r2SCAN+rVV10 gives Im-3m K(110) on Pm-3m AuZn(110) an ideal work of separation (W_sep) of 1.04 J m⁻², a shortest interatomic distance across the interface of 3.03 Å and a contact potential difference Φ(K) − Φ(AuZn) of -2.62 eV. r2SCAN+rVV10 gives I4/mmm TiAl3 (112) grown on R-3c CaCO3 (10-14) (remark: this method failed a lab check: work of separation) an ideal work of separation (W_sep) of 0.67 J m⁻². r2SCAN+rVV10 predicts that P-3m1 MgCl2 (0001) grown on P-3m1 MgO2H2 (0001) has an ideal work of separation (W_sep) of 0.192 J m⁻², a shortest interatomic distance across the interface of 2.42 Å and an interface dipole Δ of -0.00207 eV. r2SCAN+rVV10 gives Pm-3m ScPt (110) grown on I4/mcm Hf2Si (211) an ideal work of separation (W_sep) of 3.13 J m⁻², a shortest interatomic distance across the interface of 2.44 Å and a contact potential difference Φ(ScPt) − Φ(Hf2Si) of -0.52 eV. r2SCAN+rVV10 predicts that P4/mbm Hf3Si2(100) on Fm-3m SrO(100) (remark: this method failed a lab check: work of separation) has an ideal work of separation (W_sep) of 2.00 J m⁻². r2SCAN+rVV10 gives Ta(110) on PdCoO2(01−12) (delafossite structure) (remark: this method failed its lab check) a separation work of 3.99 J m⁻², a Wad (capped at 2γ_metal) of 3.99 J m⁻² and an equilibrium contact angle of 67 degrees. r2SCAN+rVV10 gives the Au (001)/N-terminated ε-Fe2N-structured Ta2N (11−21) interface a separation work of 1.92 J m⁻², a Wad (capped at 2γ_metal) of 1.92 J m⁻², an equilibrium contact angle of 68 degrees and a film–substrate separation of 1.73 Å. r2SCAN+rVV10 gives Fm-3m Ag(100) on P21/c Bi2O3(010) (remark: this method failed a lab check: work of separation) an ideal work of separation (W_sep) of 0.61 J m⁻². r2SCAN+rVV10 gives R-3m CaCN2(11-20) on P-4m2 AlInAs2(112) [zincblende (110)] an ideal work of separation (W_sep) of 0.93 J m⁻², a shortest interatomic distance across the interface of 1.95 Å and an interface dipole Δ of -1.91 eV. r2SCAN+rVV10 gives Fm-3m PaAs (100) grown on Fm-3m TiN (100) an ideal work of separation (W_sep) of 1.80 J m⁻², a shortest interatomic distance across the interface of 2.47 Å and a contact potential difference Φ(PaAs) − Φ(TiN) of 0.479 eV. r2SCAN+rVV10 predicts that P63/mcm Hf5Al3N (0001) grown on Fm-3m Cu (100) has an ideal work of separation (W_sep) of 3.59 J m⁻², a shortest interatomic distance across the interface of 1.90 Å and a contact potential difference Φ(Hf5Al3N) − Φ(Cu) of -1.47 eV. r2SCAN+rVV10 gives Fm-3m RbI (100) grown on P63/mmc BN (0001) an ideal work of separation (W_sep) of 0.23 J m⁻², a shortest interatomic distance across the interface of 3.50 Å and an interface dipole Δ of 0.28 eV.